Calculated properties

Crystal & Space group & System & Functional & Remark & Result \\
\hline
Nd3Se4 & I-43d & - & r2SCAN+rVV10 & - & DOS at EF 0.70 per eV per atom \\
Hf2S2SeTe & P3m1 & - & r2SCAN+rVV10 & - & volume per atom 25 Å^3/atom \\
(1 0 1)-oriented orthorhombic LaNiAl surface & No. 62 & - & RPBE & - & DFT-RPBE adsorption energy Ead of molecularly adsorbed N2 -0.73 eV \\
amorphous Sb33Ge32Te35 & - & - & r2SCAN+rVV10 & a learned potential made the glass & harmonic vibrational heat capacity per unit mass at 100 K 0.181 kJ/(kg K); harmonic vibrational heat capacity per unit mass at 150 K 0.205 kJ/(kg K); harmonic vibrational heat capacity per unit mass at 200 K 0.215 kJ/(kg K); harmonic vibrational heat capacity per unit mass at 250 K 0.221 kJ/(kg K); harmonic vibrational heat capacity per unit mass at 300 K 0.224 kJ/(kg K); harmonic vibrational heat capacity per unit mass at 400 K 0.227 kJ/(kg K) \\
cubic Sc(BH4)3 & No. 226 & - & r2SCAN & - & mean net atomic charge of Sc from Bader analysis 2.00 e; mean net atomic charge of B from Bader analysis 1.81 e; mean net atomic charge of H from Bader analysis -0.62 e \\
orthorhombic CaCo2PtSi2 & No. 74 & - & r2SCAN & - & spectral width of the hyperbolic regime 0.00 eV; average interband ε₂ between 800 and 2500 nm 33 \\
K5Y2Si4O13F & P21/m & F on O's site, site 2e at 0.72 0.25 0.49 & r2SCAN with HSE06 band edges & - & (+/−) transition level above the valence band 4.72 eV; (+/−) transition level below the conduction band 1.46 eV \\
cubic AgNi2S4 & No. 227 & - & r2SCAN with spin–orbit coupling & - & silver orbital moment m_orb for S ∥ a 0.004 Bohr magnetons; nickel orbital moment m_orb for S ∥ a 0.024 Bohr magnetons \\
monoclinic Na2CdPbO4 & No. 10 & - & r2SCAN+rVV10 & doubtful: it includes the strain energy of another functional's geometry & formation energy per atom -1.5 eV/atom \\
monoclinic Sc3Co2 & No. 12 & - & r2SCAN & - & shortest Sc–Co distance 2.53 Å \\
tetragonal FePd4 & No. 87 & - & r2SCAN & - & volume per atom 15 Å^3/atom \\
(1 1 0)-oriented tetragonal Ca11Bi10 surface & No. 139 & terminated by a half-occupied layer of Bi, with 2 Bi and Ca4Bi2 beneath & r2SCAN+rVV10 & - & E_surf 0.8 J/m^2 \\
rhombohedral Pt3S8 & No. 148 & - & r2SCAN & - & lowest zone-centre optic mode frequency (negative when imaginary) 74.06 cm-1 \\
orthorhombic SrCa(CO3)2 & No. 26 & - & r2SCAN+rVV10 & - & bulk modulus 80 GPa \\
cubic Ag3AuSe2 & No. 214 & substitutional fluorine impurity at the selenium site, under the most favorable growth conditions for the defect & r2SCAN with HSE06 band edges & - & defect formation energy at the valence band maximum (q = +1) 0.41 eV; defect formation energy at the valence band maximum (q = -1) 1.94 eV \\
orthorhombic VMo2 & No. 63 & - & r2SCAN & - & optical absorption per unit volume of a small spherical particle in water between 400 and 700 nm 9.8 μm²/μm³; optical absorption per unit volume of a small spherical particle in water between 700 and 1350 nm 3.7 μm²/μm³ \\
tetragonal Ti6Ga2N & No. 123 & - & r2SCAN & - & total magnetic moment per atom 0.0 μB per atom \\
Cu2ZnSiTe3S & Cm & Cu vacancy & r2SCAN with HSE06 band edges & - & acceptor ionization energy (0/−) 0.03 eV; (0/−) acceptor level below the conduction band 1.07 eV \\
SbTe & P-3m1 & - & r2SCAN+rVV10 & - & mean net atomic charge of Sb from Bader analysis 0.40 e; mean net atomic charge of Te from Bader analysis -0.40 e \\
monoclinic Sn3Pb3S2Se4 & No. 5 & - & r2SCAN & doubtful: the gap is so narrow that the bands may be crossed or inverted & calculated smallest direct gap 0.112 eV \\
triclinic C7H11MnN5O7 & No. 2 & - & r2SCAN+rVV10 & - & calculated min. direct gap 1.94 eV \\
Zr4SiAs & P4/mcc & (102) surface & r2SCAN & - & E_surf 2.0 J/m^2 \\
rhombohedral CaZnAsCl & No. 166 & - & r2SCAN+rVV10 & - & density-of-states mass of conduction electrons 0.52 m_e; NC (300 K) 9.3e+18 cm^-3; gap to the next-higher conduction band 1.01 eV; effective mass of holes 0.71 m_e; hole density-of-states effective mass 2.0 m_e; valence-band effective DOS at 300 K 7e+19 cm^-3 \\
triclinic Zn2MnTaO6 & No. 1 & - & r2SCAN+U & - & ∂Eg/∂p -24.4 meV/GPa; calculated dE_g/d ln V 4.18 eV; calculated direct-gap volume deformation potential aV 4.24 eV; d ln M/d ln V 0.29; bulk modulus of elasticity 171 GPa \\
alpha-alumina & No. 167 & oxygen–chlorine defect pair (O_i–Cl_O) & HSE06 & Cl_O–O_i(+5) can rearrange into a lower defect; Cl_O–O_i(+5) has rearranged away from the named sites; Cl_O–O_i(+5) may not be converged; shallow levels aren't counted & highest charge state in which the defect is stable 5 e \\
tetragonal La2CoZnSb & No. 123 & - & r2SCAN+rVV10 & - & optical dielectric constant (real part, 633 nm) 4.6; imaginary part of the dielectric function at 633 nm 18 \\
monoclinic CaCuTeO5 & No. 15 & - & r2SCAN & - & energy above the ground-state hull 54 meV/atom; crystal binding energy relative to isolated atoms 4.42 eV/atom; crystal density 5.17 g/cm³; formation energy with SOC -1.602 eV/atom \\
ferroelectric orthorhombic hafnium oxide & - & hydrogen–tantalum defect pair (H_i–Ta_Hf) & HSE06 & some electrons of Ta_Hf–H_i(-5) may be the host's own & (3−/5−) transition level above the valence band 5.59 eV; (3−/5−) transition level below the conduction band 0.50 eV \\
alpha-triphosphorus pentanitride & No. 15 & native nitrogen interstitial & r2SCAN with HSE06 band edges & further charges may be stable & number of unpaired electrons per defect of charge +1 0.00; number of unpaired electrons per defect of charge 0 1; number of unpaired electrons per defect of charge -1 0.00; number of unpaired electrons per defect of charge -3 0.00 \\
tetragonal BaMg2NiGa & No. 123 & - & r2SCAN & - & interband part of Im ε(ω) at a photon energy of 3 eV 14; interband part of Im ε(ω) at a photon energy of 5 eV 4.4 \\
Ag2Hf(BO3)2 & C2/m & electrons & HSE06 with spin–orbit coupling & - & maximum PF/τ at 300 K 2.8 ×10¹⁰ W/(m K² s); maximum PF/τ at 600 K 7.8 ×10¹⁰ W/(m K² s); maximum PF/τ at 900 K 14 ×10¹⁰ W/(m K² s) \\
monoclinic Co3NiGe8 & No. 5 & neutral cobalt antisite on the germanium site (site 1 of 4), 36-atom supercell, elemental reference states & r2SCAN & - & formation energy E_f 0.9 eV \\